DFT results

Compound, Space group, Theory, Result
Nb4RuAlC2, P-3m1, DFT (r2SCAN), unit cell volume 226.7 Å³; number of atoms in the cell 16; volume per atom 14.17 Å³
Cu₄MgSn, F4̄3m, PET-OMat-S (machine-learned potential), unit cell volume (24 atoms) 352.6 Å³; volume per atom 14.69 Å³
CNTaTi, Pmn2₁, MACE-MPA-0 (machine-learned potential), unit-cell volume (Z = 2) 82.24 Å³; volume per atom 10.28 Å³
SrRh2Cu3, Cmcm, DFT (r2SCAN), cell volume 418.6 Å³; number of formula units Z 4; volume per atom 17.44 Å³
As₂ThZn, P3m1, hybrid DFT (HSE06), unit cell volume (Z = 1) 104.5 Å³
HgZn4TeS4, P1, PET-OMAD-S (machine-learned potential), cell volume V 217.9 Å³; number of atoms in the cell 10; volume per atom 21.79 Å³
HfSiC2, P3m1, DFT-PBE, conventional cell volume 104.8 Å³; number of formula units Z 2
AgCd2InS4, I-42m, PET-MAD-S 1.6 (machine-learned potential), volume of the conventional unit cell (16 atoms) 399.9 Å³
zirconium diselenide (ZrSe₂), P3̄m1, DFT (LDA), cell volume V (Z = 1) 70.08 Å³; volume per atom 23.36 Å³
hexagonal InGaO3, P63/mmc, PET-OMAD-S (machine-learned potential), unit cell volume 115.8 Å³; number of atoms in the cell 10
ZrTaGe2, Pmm2, DFT-PBEsol, conventional cell volume (4 atoms) 70.68 Å³
dimolybdenum boride (Mo₂B), Cmcm, DFT (r2SCAN), unit cell volume 145.7 Å³; number of atoms in the cell 12; volume per atom 12.14 Å³
CuTiZr, P4/mmm, optB86b-vdW, unit cell volume 102.4 Å³; number of formula units Z 2; volume per atom 17.07 Å³
BrCl₃I₃P, P2₁/m, r2SCAN+D4, volume of the conventional unit cell 608.0 Å³; number of formula units Z 2
CdNpO₄, C2/m, DFT (r2SCAN), unit cell volume 151.3 Å³; number of formula units Z 2
Al₃MgSc₁₂, P4/mmm, DFT (r2SCAN), volume of the unit cell 360.0 Å³; number of formula units Z 1
Al₂SSe₂, Cc, PET-OMAD-S (machine-learned potential), volume of the conventional unit cell (20 atoms) 471.3 Å³
CsCl-type cadmium oxide, -, vdW-DF3-opt2, volume of the unit cell (Z = 1) 24.63 Å³
Sb2(SeO6)(SO4)2, R-3, r2SCAN+rVV10, unit cell volume (hexagonal axes) 654.4 Å³; number of formula units Z 3
Zr5Nb3Pd2, Amm2, PET-MAD-S 1.6 (machine-learned potential), cell volume V (Z = 2) 396.5 Å³
hexagonal GePd₂, -, OFR2, unit cell volume (9 atoms) 133.3 Å³
Ag₂GaY₄Zn, R3̄m, r2SCAN+rVV10, "cell volume (hexagonal axes, Z = 3) 554.3 Å³"
AuO₂Sc, R3̄m, DFT (LDA), conventional cell volume (hexagonal axes) 157.0 Å³; number of formula units Z 3; volume per atom 13.09 Å³
AuGaZr, F4̄3m, DFT (r2SCAN), unit cell volume 245.9 Å³; number of atoms in the cell 12; volume per atom 20.49 Å³